DFT results

| Formula | Space group | Method | Real permittivity ε′ at 633 nm | ε$_2$ at 633 nm |
|---|---|---|---|---|
| Mg$_8$Ag$_2$In | C2/m, No. 12 | r2SCAN | -27 | 16 |
| Sc$_2$ZrSnN | P4/mmm, No. 123 | r2SCAN | -3.1 | 13 |